RPA@r²SCAN predicts that PtAg$_{3}$ (Pm-3m, #221) has a formation energy of 0.0 eV/atom.

r²SCAN+rVV10 with HSE06 band edges predicts that a Bi vacancy in BiSb$_{3}$Te$_{6}$ (R-3m, #166) (growth conditions most conducive to defect formation) has a formation energy with Fermi level at valence band top (charge +1) of 1.24 eV, a formation energy with Fermi level at valence band top (charge 0) of 0.87 eV, a formation energy with Fermi level at valence band top (charge -1) of 0.87 eV, a formation energy with Fermi level at valence band top (charge -2) of 0.88 eV and a formation energy with Fermi level at valence band top (charge -3) of 0.89 eV.

DFT (r2SCAN) predicts that Lu5GaS9 (P-1) has a bulk modulus of 54 GPa.

DFT (PBEsol) gives Ni5FeCo4 (P4/mmm) a magnetic moment of 1.3 μB/atom.

r²SCAN with spin–orbit coupling predicts that CoRhZnSn (F-43m, #216) has an orbital moments (spins along c, Co) of 0.047 μB and an orbital moments (spins along a, Co) of 0.057 μB.

DFT (r2SCAN) predicts that In-site Ti in Ag$_{2}$InBSe$_{4}$ (I-4, #82) (1 out of 4) has a substitution energy of -1.0 eV.

DFT (PBE) predicts that La$_{3}$Te$_{4}$ (I-43d, #220) has a lattice constant a of 9.691 Å. Measurements on it find a = 9.621 Å (Th3P4 type).

rVV10 gives Hf2SnS3Se3 (P3m1) (-3% biaxial strain in the (0001) plane) an energy relative to the unstrained cell of 19.89 meV/atom and a mean in-plane stress, positive in tension of -4.421 GPa.

r²SCAN+rVV10 with HSE06 band edges predicts that the interface between Ni (001) and LaAlO$_{3}$ (10−14) has an electron barrier of 1.72 eV.

HSE06+BSE gives Rb2AlGaS4 (C2) a binding energy of the lowest direct exciton of 0.905 eV and a refractive index at 589 nm with excitons of 2.059.

DFT (r2SCAN) predicts that VMnFeGa (F-43m) has a nearest neighbours (Mn–Ga) of 2.59 Å and a nearest neighbours (V–Fe) of 2.59 Å.

r²SCAN+U gives the (110) surface of GeV2O4F2 (Pnma) (ending in O over V, from the bulk band edges) a surface ionization energy of 5.5 eV.